First-principles data

X2-Sc2SiO5 [C2/c], negative charge carriers (e⁻) by r²SCAN+SOC -> thermoelectric power (TEP) at 300 K with doping of 1e+18 per cubic centimetre -687 μV K⁻¹, thermoelectric power (TEP) at 300 K with doping of 1e+19 per cubic centimetre -489 μV K⁻¹, thermoelectric power (TEP) at 300 K with doping of 1e+20 per cubic centimetre -290 μV K⁻¹, thermoelectric power (TEP) at 300 K with doping of 1e+21 per cubic centimetre -92 μV K⁻¹
Te2O5 [P21], electrons by HSE06+SOC -> thermoelectric power (TEP) at 300 K with doping of 1e+18 per cubic centimetre -517 μV K⁻¹, thermoelectric power (TEP) at 300 K with doping of 1e+19 per cubic centimetre -321 μV K⁻¹, thermoelectric power (TEP) at 300 K with doping of 1e+20 per cubic centimetre -145 μV K⁻¹, thermoelectric power (TEP) at 300 K with doping of 1e+21 per cubic centimetre -36 μV K⁻¹
In7AlAs8 [F-43m], p-type transport by r²SCAN+SOC (remark: The undoped crystal's own electrons and holes change the coefficient by 10 μV/K or more up to 10¹⁸ per cm³ at 600 K and up to 10¹⁹ at 900 K, and the second set's often at heavier doping and lower temperature too. Those values, of which some even have their sign reversed, hang on the gap, and on giving electrons and holes the same relaxation time. r2SCAN usually makes a gap too narrow. HSE06 gives these bands a gap of 0.63 eV) -> thermoelectric power (TEP) at 300 K with doping of 1e+18 per cubic centimetre 467 μV K⁻¹, thermoelectric power (TEP) at 300 K with doping of 1e+19 per cubic centimetre 273 μV K⁻¹, thermoelectric power (TEP) at 300 K with doping of 1e+20 per cubic centimetre 113 μV K⁻¹, thermoelectric power (TEP) at 300 K with doping of 1e+21 per cubic centimetre 43 μV K⁻¹
AgAuF4 [I4/mcm], p-type transport by HSE06+SOC (remark: The holes are so heavy that they may hop rather than move in bands, which the calculation assumes) -> thermoelectric power (TEP) at 300 K with doping of 1e+18 per cubic centimetre 759 μV K⁻¹, thermoelectric power (TEP) at 300 K with doping of 1e+19 per cubic centimetre 561 μV K⁻¹, thermoelectric power (TEP) at 300 K with doping of 1e+20 per cubic centimetre 364 μV K⁻¹, thermoelectric power (TEP) at 300 K with doping of 1e+21 per cubic centimetre 176 μV K⁻¹
Ba2PdO3 [Immm], holes by HSE06+SOC -> thermoelectric power (TEP) at 300 K with doping of 1e+18 per cubic centimetre 628 μV K⁻¹, thermoelectric power (TEP) at 300 K with doping of 1e+19 per cubic centimetre 430 μV K⁻¹, thermoelectric power (TEP) at 300 K with doping of 1e+20 per cubic centimetre 232 μV K⁻¹, thermoelectric power (TEP) at 300 K with doping of 1e+21 per cubic centimetre 51 μV K⁻¹
beta-Ga2Se3 [Cc], electrons by HSE06+SOC -> thermoelectric power (TEP) at 300 K with doping of 1e+18 per cubic centimetre -278 μV K⁻¹, thermoelectric power (TEP) at 300 K with doping of 1e+19 per cubic centimetre -110 μV K⁻¹, thermoelectric power (TEP) at 300 K with doping of 1e+20 per cubic centimetre -54 μV K⁻¹
ZnSeO3·H2O [P21/c], negative charge carriers (e⁻) by r²SCAN+SOC -> thermoelectric power (TEP) at 300 K with doping of 1e+18 per cubic centimetre -728 μV K⁻¹, thermoelectric power (TEP) at 300 K with doping of 1e+19 per cubic centimetre -530 μV K⁻¹, thermoelectric power (TEP) at 300 K with doping of 1e+20 per cubic centimetre -334 μV K⁻¹, thermoelectric power (TEP) at 300 K with doping of 1e+21 per cubic centimetre -152 μV K⁻¹
Sr2Ca2Bi2Se [I4/mmm], holes by r²SCAN+SOC (remark: The undoped crystal's own electrons and holes change the coefficient by 10 μV/K or more up to 10¹⁸ per cm³ at 900 K, and the second set's often at heavier doping and lower temperature too. Those values hang on the gap, and on giving electrons and holes the same relaxation time. r2SCAN usually makes a gap too narrow. HSE06 gives these bands a gap of 0.48 eV) -> thermoelectric power (TEP) at 300 K with doping of 1e+18 per cubic centimetre 327 μV K⁻¹, thermoelectric power (TEP) at 300 K with doping of 1e+19 per cubic centimetre 158 μV K⁻¹, thermoelectric power (TEP) at 300 K with doping of 1e+20 per cubic centimetre 70 μV K⁻¹
C9H9Br2CuN2 [C2/m], p-type transport by r²SCAN+SOC (remark: The undoped crystal's own electrons and holes change the coefficient by 10 μV/K or more up to 10¹⁹ per cm³ at 300 K, up to 10²¹ at 600 K and up to 10²¹ at 900 K, and the second set's often at heavier doping and lower temperature too. Those values, of which some even have their sign reversed, hang on the gap, and on giving electrons and holes the same relaxation time. r2SCAN usually makes a gap too narrow. HSE06 gives these bands a gap of 1.19 eV; The holes are so heavy that they may hop rather than move in bands, which the calculation assumes) -> thermoelectric power (TEP) at 300 K with doping of 1e+18 per cubic centimetre -200 μV K⁻¹, thermoelectric power (TEP) at 300 K with doping of 1e+19 per cubic centimetre 433 μV K⁻¹, thermoelectric power (TEP) at 300 K with doping of 1e+20 per cubic centimetre 388 μV K⁻¹, thermoelectric power (TEP) at 300 K with doping of 1e+21 per cubic centimetre 185 μV K⁻¹
Rb3IO5 [Cmcm], holes by r²SCAN+SOC (remark: The holes are so heavy that they may hop rather than move in bands, which the calculation assumes) -> thermoelectric power (TEP) at 300 K with doping of 1e+18 per cubic centimetre 759 μV K⁻¹, thermoelectric power (TEP) at 300 K with doping of 1e+19 per cubic centimetre 561 μV K⁻¹, thermoelectric power (TEP) at 300 K with doping of 1e+20 per cubic centimetre 363 μV K⁻¹, thermoelectric power (TEP) at 300 K with doping of 1e+21 per cubic centimetre 172 μV K⁻¹
Zn2NI [Pnma], negative charge carriers (e⁻) by r²SCAN+SOC -> thermoelectric power (TEP) at 300 K with doping of 1e+18 per cubic centimetre -289 μV K⁻¹, thermoelectric power (TEP) at 300 K with doping of 1e+19 per cubic centimetre -117 μV K⁻¹, thermoelectric power (TEP) at 300 K with doping of 1e+20 per cubic centimetre -31 μV K⁻¹
HgCdTe2 [Pmn21], negative charge carriers (e⁻) by HSE06+SOC -> thermoelectric power (TEP) at 300 K with doping of 1e+18 per cubic centimetre -130 μV K⁻¹, thermoelectric power (TEP) at 300 K with doping of 1e+19 per cubic centimetre -42 μV K⁻¹
Hg2SnSiP4 [I-4], negative charge carriers (e⁻) by HSE06+SOC -> thermoelectric power (TEP) at 300 K with doping of 1e+18 per cubic centimetre -190 μV K⁻¹, thermoelectric power (TEP) at 300 K with doping of 1e+19 per cubic centimetre -62 μV K⁻¹, thermoelectric power (TEP) at 300 K with doping of 1e+20 per cubic centimetre -47 μV K⁻¹
C14H12CdN8S2 [P-1], holes by HSE06+SOC -> thermoelectric power (TEP) at 300 K with doping of 1e+18 per cubic centimetre 614 μV K⁻¹, thermoelectric power (TEP) at 300 K with doping of 1e+19 per cubic centimetre 416 μV K⁻¹, thermoelectric power (TEP) at 300 K with doping of 1e+20 per cubic centimetre 220 μV K⁻¹, thermoelectric power (TEP) at 300 K with doping of 1e+21 per cubic centimetre 29 μV K⁻¹
pharmacolite (CaHAsO4·2H2O), negative charge carriers (e⁻) by r²SCAN+SOC -> thermoelectric power (TEP) at 300 K with doping of 1e+18 per cubic centimetre -412 μV K⁻¹, thermoelectric power (TEP) at 300 K with doping of 1e+19 per cubic centimetre -220 μV K⁻¹, thermoelectric power (TEP) at 300 K with doping of 1e+20 per cubic centimetre -73 μV K⁻¹
t-Na3PS4, negative charge carriers (e⁻) by r²SCAN+SOC -> thermoelectric power (TEP) at 300 K with doping of 1e+18 per cubic centimetre -434 μV K⁻¹, thermoelectric power (TEP) at 300 K with doping of 1e+19 per cubic centimetre -241 μV K⁻¹, thermoelectric power (TEP) at 300 K with doping of 1e+20 per cubic centimetre -85 μV K⁻¹, thermoelectric power (TEP) at 300 K with doping of 1e+21 per cubic centimetre -23 μV K⁻¹
Ca2ScGaS5 [Cmc21], negative charge carriers (e⁻) by r²SCAN+SOC -> thermoelectric power (TEP) at 300 K with doping of 1e+18 per cubic centimetre -464 μV K⁻¹, thermoelectric power (TEP) at 300 K with doping of 1e+19 per cubic centimetre -270 μV K⁻¹, thermoelectric power (TEP) at 300 K with doping of 1e+20 per cubic centimetre -109 μV K⁻¹, thermoelectric power (TEP) at 300 K with doping of 1e+21 per cubic centimetre -22 μV K⁻¹
CuInS2 [R3m], negative charge carriers (e⁻) by r²SCAN+SOC (remark: The undoped crystal's own electrons and holes change the coefficient by 10 μV/K or more up to 10²⁰ per cm³ at 300 K, up to 10²⁰ at 600 K and up to 10²⁰ at 900 K, and the second set's often at heavier doping and lower temperature too. Those values hang on the overlap, and on giving electrons and holes the same relaxation time. r2SCAN can close a real gap. HSE06 gives these bands a gap of 0.02 eV) -> thermoelectric power (TEP) at 300 K with doping of 1e+18 per cubic centimetre -32 μV K⁻¹, thermoelectric power (TEP) at 300 K with doping of 1e+19 per cubic centimetre -38 μV K⁻¹, thermoelectric power (TEP) at 300 K with doping of 1e+20 per cubic centimetre -70 μV K⁻¹, thermoelectric power (TEP) at 300 K with doping of 1e+21 per cubic centimetre -19 μV K⁻¹
Ag9GaS6 [P1], p-type transport by r²SCAN+SOC (remark: The undoped crystal's own electrons and holes change the coefficient by 10 μV/K or more up to 10¹⁹ per cm³ at 600 K and up to 10²⁰ at 900 K, and the second set's often at heavier doping and lower temperature too. Those values, of which some even have their sign reversed, hang on the gap, and on giving electrons and holes the same relaxation time. r2SCAN usually makes a gap too narrow. HSE06 gives these bands a gap of 0.89 eV) -> thermoelectric power (TEP) at 300 K with doping of 1e+18 per cubic centimetre 571 μV K⁻¹, thermoelectric power (TEP) at 300 K with doping of 1e+19 per cubic centimetre 375 μV K⁻¹, thermoelectric power (TEP) at 300 K with doping of 1e+20 per cubic centimetre 193 μV K⁻¹, thermoelectric power (TEP) at 300 K with doping of 1e+21 per cubic centimetre 78 μV K⁻¹
K2B2S7 [C2/c], p-type transport by r²SCAN+SOC -> thermoelectric power (TEP) at 300 K with doping of 1e+18 per cubic centimetre 611 μV K⁻¹, thermoelectric power (TEP) at 300 K with doping of 1e+19 per cubic centimetre 414 μV K⁻¹, thermoelectric power (TEP) at 300 K with doping of 1e+20 per cubic centimetre 222 μV K⁻¹, thermoelectric power (TEP) at 300 K with doping of 1e+21 per cubic centimetre 71 μV K⁻¹
B1 TbSb, p-type transport by r²SCAN+SOC (remark: The undoped crystal's own electrons and holes change the coefficient by 10 μV/K or more up to 10²¹ per cm³ at 300 K, up to 10²¹ at 600 K and up to 10²¹ at 900 K, and the second set's often at heavier doping and lower temperature too. Those values, of which some even have their sign reversed, hang on the overlap, and on giving electrons and holes the same relaxation time. r2SCAN can close a real gap. In the DFT code and without spin-orbit coupling, HSE06 gives these bands no gap) -> thermoelectric power (TEP) at 300 K with doping of 1e+18 per cubic centimetre -7 μV K⁻¹, thermoelectric power (TEP) at 300 K with doping of 1e+19 per cubic centimetre -7 μV K⁻¹, thermoelectric power (TEP) at 300 K with doping of 1e+20 per cubic centimetre -6 μV K⁻¹, thermoelectric power (TEP) at 300 K with doping of 1e+21 per cubic centimetre 3 μV K⁻¹
Ba(OH)2·3H2O [Pnma], negative charge carriers (e⁻) by r²SCAN+SOC -> thermoelectric power (TEP) at 300 K with doping of 1e+18 per cubic centimetre -394 μV K⁻¹, thermoelectric power (TEP) at 300 K with doping of 1e+19 per cubic centimetre -204 μV K⁻¹, thermoelectric power (TEP) at 300 K with doping of 1e+20 per cubic centimetre -63 μV K⁻¹
P [P-3m1], electrons by HSE06+SOC -> thermoelectric power (TEP) at 300 K with doping of 1e+18 per cubic centimetre -510 μV K⁻¹, thermoelectric power (TEP) at 300 K with doping of 1e+19 per cubic centimetre -314 μV K⁻¹, thermoelectric power (TEP) at 300 K with doping of 1e+20 per cubic centimetre -138 μV K⁻¹, thermoelectric power (TEP) at 300 K with doping of 1e+21 per cubic centimetre -50 μV K⁻¹
CaAg2SnS4 [I-42m], holes by HSE06+SOC -> thermoelectric power (TEP) at 300 K with doping of 1e+18 per cubic centimetre 607 μV K⁻¹, thermoelectric power (TEP) at 300 K with doping of 1e+19 per cubic centimetre 411 μV K⁻¹, thermoelectric power (TEP) at 300 K with doping of 1e+20 per cubic centimetre 229 μV K⁻¹, thermoelectric power (TEP) at 300 K with doping of 1e+21 per cubic centimetre 98 μV K⁻¹
C3H12NNaO8P2 [P-1], electrons by HSE06+SOC -> thermoelectric power (TEP) at 300 K with doping of 1e+18 per cubic centimetre -539 μV K⁻¹, thermoelectric power (TEP) at 300 K with doping of 1e+19 per cubic centimetre -342 μV K⁻¹, thermoelectric power (TEP) at 300 K with doping of 1e+20 per cubic centimetre -156 μV K⁻¹, thermoelectric power (TEP) at 300 K with doping of 1e+21 per cubic centimetre -25 μV K⁻¹
Al2TeO6 [P42/mnm], p-type transport by r²SCAN+SOC -> thermoelectric power (TEP) at 300 K with doping of 1e+18 per cubic centimetre 532 μV K⁻¹, thermoelectric power (TEP) at 300 K with doping of 1e+19 per cubic centimetre 335 μV K⁻¹, thermoelectric power (TEP) at 300 K with doping of 1e+20 per cubic centimetre 154 μV K⁻¹, thermoelectric power (TEP) at 300 K with doping of 1e+21 per cubic centimetre 40 μV K⁻¹
AgAlGeTe4 [I-4], negative charge carriers (e⁻) by HSE06+SOC -> thermoelectric power (TEP) at 300 K with doping of 1e+18 per cubic centimetre -378 μV K⁻¹, thermoelectric power (TEP) at 300 K with doping of 1e+19 per cubic centimetre -190 μV K⁻¹, thermoelectric power (TEP) at 300 K with doping of 1e+20 per cubic centimetre -59 μV K⁻¹
Ca3Al2P4 [C2/c], holes by r²SCAN+SOC -> thermoelectric power (TEP) at 300 K with doping of 1e+18 per cubic centimetre 406 μV K⁻¹, thermoelectric power (TEP) at 300 K with doping of 1e+19 per cubic centimetre 216 μV K⁻¹, thermoelectric power (TEP) at 300 K with doping of 1e+20 per cubic centimetre 74 μV K⁻¹, thermoelectric power (TEP) at 300 K with doping of 1e+21 per cubic centimetre 21 μV K⁻¹
SrCaO2 [R-3m], negative charge carriers (e⁻) by r²SCAN+SOC -> thermoelectric power (TEP) at 300 K with doping of 1e+18 per cubic centimetre -524 μV K⁻¹, thermoelectric power (TEP) at 300 K with doping of 1e+19 per cubic centimetre -327 μV K⁻¹, thermoelectric power (TEP) at 300 K with doping of 1e+20 per cubic centimetre -146 μV K⁻¹, thermoelectric power (TEP) at 300 K with doping of 1e+21 per cubic centimetre -38 μV K⁻¹
Sr4Al6O12Se [I-43m], electrons by HSE06+SOC -> thermoelectric power (TEP) at 300 K with doping of 1e+18 per cubic centimetre -380 μV K⁻¹, thermoelectric power (TEP) at 300 K with doping of 1e+19 per cubic centimetre -191 μV K⁻¹, thermoelectric power (TEP) at 300 K with doping of 1e+20 per cubic centimetre -58 μV K⁻¹
Zn2VO3(PO4) [Cm], negative charge carriers (e⁻) by r²SCAN+SOC (remark: The electrons are so heavy that they may hop rather than move in bands, which the calculation assumes) -> thermoelectric power (TEP) at 300 K with doping of 1e+18 per cubic centimetre -730 μV K⁻¹, thermoelectric power (TEP) at 300 K with doping of 1e+19 per cubic centimetre -532 μV K⁻¹, thermoelectric power (TEP) at 300 K with doping of 1e+20 per cubic centimetre -334 μV K⁻¹, thermoelectric power (TEP) at 300 K with doping of 1e+21 per cubic centimetre -151 μV K⁻¹
β-BiB3O6, p-type transport by HSE06+SOC -> thermoelectric power (TEP) at 300 K with doping of 1e+18 per cubic centimetre 612 μV K⁻¹, thermoelectric power (TEP) at 300 K with doping of 1e+19 per cubic centimetre 414 μV K⁻¹, thermoelectric power (TEP) at 300 K with doping of 1e+20 per cubic centimetre 216 μV K⁻¹, thermoelectric power (TEP) at 300 K with doping of 1e+21 per cubic centimetre 50 μV K⁻¹